Task: estimate the r2SCAN meta-GGA result for tetragonal Cr₂Sr₂OS₂F₂ in I4/mmm (at 12 GPa).
Answer: cell volume per atom 14.5 Å3/atom

Q: What does r2SCAN meta-GGA give for hexagonal BeRbSb in P6₃/mmc?
A: The formation energy from the elements is -0.33 eV/atom.

Task: estimate the r2SCAN+rVV10 result for monoclinic ordered Ga₀.₅Al₀.₅S in C2/c.
Answer: density of states effective mass for electrons 1.1 m₀, conduction band effective density of states N_c at room temperature 2.9e+19 cm^-3, energy difference between the first and second conduction bands 0.20 eV, valence-band hole effective mass 0.72 m₀, density of states effective mass of holes 0.78 m₀ and effective valence band density of states (300 K) 1.7e+19 cm^-3

Q: What does r2SCAN+rVV10 give for tetragonal ScAgTl₂Cl₆ in I4/m?
A: The density of states effective mass for electrons is 4.9 m₀, the conduction band effective density of states N_c at room temperature is 2.8e+20 cm^-3, the energy difference between the first and second conduction bands is 0.00 eV, the valence-band hole effective mass is 2.2 m₀, the density of states effective mass of holes is 7.7 m₀ and the effective valence band density of states (300 K) is 5.3e+20 cm^-3.